Computed values

crystal	symmetry	theory	average distance between Ni and its 4 nearest neighbours [angstrom]
Cu3NiV4O14	P1, no. 1	r2SCAN	1.972